Calculated properties

SevenNet-0 (machine-learned potential) predicts that Si₆C₅Ge [P3m1] has a cell volume V of 142.2 Å³, a number of atoms in the cell of 12 and a volume per atom of 11.85 Å³. PBEsol+D3(BJ) predicts that cubic BiAlO₃ has a unit cell volume of 52.18 Å³ and a number of formula units Z of 1. PET-MAD-S 1.6 (machine-learned potential) gives SnPo [F4̄3m] a volume of the unit cell of 381.5 Å³ and a number of atoms in the cell of 8. LDA predicts that ordered TaSi₀.₅Ge₀.₅ [Pmmm] has a unit-cell volume (4 atoms) of 62.54 Å³. rVV10 predicts that IrPt₄ [I4/m] has a volume of the conventional unit cell of 160.1 Å³, a number of formula units Z of 2 and a volume per atom of 16.01 Å³. r2SCAN predicts that Ti2Ru2Rh2Ga3 [I4/mmm] has a unit-cell volume (Z = 2) of 255.2 Å³. r2SCAN+rVV10 predicts that CaMg₂N₂O₈ [P3̄] has a cell volume of 151.9 Å³ and a number of formula units Z of 1. PBE predicts that V₃GaSn [Pnma] has a volume of the unit cell (20 atoms) of 339.4 Å³ and a volume per atom of 16.97 Å³. r2SCAN0 gives Rb₁₆Hg₇CrF₃₂ [P4/mmm] a unit cell volume (56 atoms) of 1120 Å³. PBEsol predicts that MgCdZn₂S₄ [P4̄2m] has a volume of the conventional unit cell (8 atoms) of 170.5 Å³. PBE predicts that TiN has a cell volume of 76.89 Å³ and a number of formula units Z of 4. SevenNet-l3i5 (machine-learned potential) predicts that Zr₂Ni₄ZnAl [P3̄m1] has a unit cell volume (Z = 1) of 118.6 Å³. PET-OMat-S (machine-learned potential) predicts that CuAsSe [P-3m1] has a unit-cell volume (Z = 2) of 132.5 Å³ and a volume per atom of 22.09 Å³. PBEsol predicts that rock-salt SrSe has a cell volume of 239.3 Å³ and a number of formula units Z of 4. r2SCAN predicts that YFe6In6 [Immm] has a unit cell volume (26 atoms) of 457.1 Å³ and a volume per atom of 17.58 Å³. r2SCAN predicts that TiZrV₂N₄ [P3m1] has a conventional cell volume (8 atoms) of 91.68 Å³. LAK gives pseudocubic Si3P4 [P-43m] a cell volume of 135.0 Å³, a number of formula units Z of 1 and a volume per atom of 19.29 Å³. LDA gives Ga3Al3As2Sb4 [P3m1] a unit cell volume (Z = 1) of 314.2 Å³. r2SCAN predicts that ScNb₂Tc₂ [R3̄m] has a unit cell volume (hexagonal axes, Z = 3) of 251.1 Å³. r2SCAN+D3(BJ) predicts that C₂₀H₁₀N₂ [P1̄] has a cell volume of 635.8 Å³, a number of atoms in the cell of 64 and a volume per atom of 9.935 Å³. AM05 predicts that Pd₅Sn [C2] has a volume of the conventional unit cell (Z = 2) of 183.6 Å³. PBE+U gives Mn₂VMoO₈ [C2/m] a volume of the conventional unit cell of 656.6 Å³, a number of formula units Z of 4 and a volume per atom of 13.68 Å³. PBEsol predicts that Cu₂TlAlSe₃S [P1] has a cell volume V of 178.1 Å³, a number of atoms in the cell of 8 and a volume per atom of 22.26 Å³. SevenNet-0 (machine-learned potential) gives MgYPdAg [F4̄3m] a volume of the conventional unit cell (16 atoms) of 328.5 Å³.